Simulation summary

formula  space group  theory  result
InGa2As3  Imm2  PBE  cell volume 306.6 Å³; number of atoms in the cell 12; volume per atom 25.55 Å³
rock salt YbAs  -  LDA  cell volume (8 atoms) 177.8 Å³